L12 LaSn₃ in Pm3̄m, cubic / r2SCAN meta-GGA / unit cell volume (4 atoms) 110.6 Å³ / volume per atom 27.66 Å³
InGa₂BSb₃P in Cm, monoclinic / PET-OMat-S (machine-learned potential) / cell volume V 417.6 Å³ / number of atoms in the cell 16
CuGaGeSiAs₄ in I4̄, tetragonal / r2SCAN meta-GGA / volume of the unit cell 345.0 Å³ / number of formula units Z 2 / volume per atom 21.56 Å³
CaNi3Mn4O12 in R3 / r2SCAN meta-GGA / cell volume V (hexagonal axes, 60 atoms) 588.0 Å³ / volume per atom 9.800 Å³